Sr2Pd3Ge5 (Ibam) was studied in r2SCAN meta-GGA, where its imaginary part of the interband dielectric function at 0.5 eV equals 94, its imaginary part of the interband dielectric function at 0.75 eV equals 60, its imaginary part of the interband dielectric function at 1 eV equals 37, its imaginary part of the interband dielectric function at 1.25 eV equals 25, its imaginary part of the interband dielectric function at 1.5 eV equals 19 and its imaginary part of the interband dielectric function at 2 eV equals 13.
Within r2SCAN with HSE06 band edges, S$_{F}$ in titanite-type AlCaSiO$_4$F (at the defect's most favorable μ limit) (remark: further charges may be stable) is found to have a defect formation energy at mid-gap of 4.19 eV.